Calculated properties

When V₂Ga₃Al₄ (space group C2/m, monoclinic) is calculated with DFT-r2SCAN, the elastic constant C44 is 88.2 GPa, the elastic constant C55 is 34.1 GPa, the elastic constant C66 is 83.3 GPa, the elastic constant C15 is -27.3 GPa, the elastic constant C25 is -3.8 GPa and the elastic constant C35 is 12.5 GPa.

We ran r²SCAN+U on Rb₂LiFeF₆ (space group Fm3̄m, cubic) and found that its E_f is -3.0 eV atom⁻¹.

When Cr4Fe2AlGa (space group Pmmn) (-3% biaxial strain in the (010) plane, other dimensions held) is calculated with DFT (LDA), the density of states within about 0.4 eV of the Fermi energy is 0.767 states/eV per atom.

We ran DFT-r2SCAN on Pd₈Ga₂Ge (space group Immm, orthorhombic) and found that its Ge 4s PDOS per atom integrated over occupied states is 1.4, its DOS-weighted average of E − E_F over occupied Ge 4s states is -9.22 eV, its Ge 4p PDOS per atom integrated over occupied states is 2.5 and its DOS-weighted average of E − E_F over occupied Ge 4p states is -4.43 eV.

When ZnIn₂Te₃Se (space group P1, triclinic) is calculated with r²SCAN+rVV10 and r²SCAN, the electron Fröhlich coupling constant is 0.304, the polaron binding energy for electrons is 6.6 meV, the electron-polaron mass m_pol is 0.14 m_0, the Fröhlich polaron coupling constant for holes is 0.560, the binding energy E_pol of a hole polaron is 12 meV and the average energy of the polar longitudinal-optic modes is 22 meV.

When Ta3Te2Se4 (space group P-6m2) is calculated with r²SCAN+rVV10, the Ta 5d PDOS per atom integrated over occupied states is 3.9, the DOS-weighted average of E − E_F over occupied Ta 5d states is -2.77 eV, the Te 5s PDOS per atom integrated over occupied states is 1.8, the DOS-weighted average of E − E_F over occupied Te 5s states is -11.05 eV, the Te 5p PDOS per atom integrated over occupied states is 4.1 and the DOS-weighted average of E − E_F over occupied Te 5p states is -2.81 eV.

We ran DFT-r2SCAN on La₆RuRh (space group R3̄, rhombohedral) and found that its unscreened Drude plasma frequency ħω_p is 2.42 eV, its smallest principal Drude plasma energy ħω_p is 2.36 eV, its lowest plasmon energy is 9.97 eV, its plasmonic figure of merit −ε′/ε″ at 633 nm is 0.25, its opaque-surface solar absorptance α_sol is 41 % and its daylight transmittance of a 10 nm film is 28 %.

When TaMo₃O₈ (space group R3̄, rhombohedral) is calculated with DFT-PBEsol, the volume is 10 A^3/atom.